Calculated properties

Compound; Symmetry; Functional; Static refractive index n(0); Electronic part of the relative permittivity (εel); Real refractive index (589 nm); Optical anisotropy Δn in the long-wavelength limit; Refractive-index anisotropy at 589 nm; νd
Na2BaThF8; C2; r²SCAN shifted to the HSE06 gap; 1.46; 2.14; 1.47; 0.018; 0.019; 88